Q: What does r2SCAN with spin–orbit coupling give for monoclinic NbTeI3 in No. 13?
A: The spin-orbit-induced spin splitting in the valence band is 0.00 meV, the coefficient α of the SOC-induced valence-band spin splitting is 0.00 eV Å, the magnitude of the conduction-band spin splitting is 0.00 meV and the spin-splitting strength α in the conduction band is 0.00 eV Å.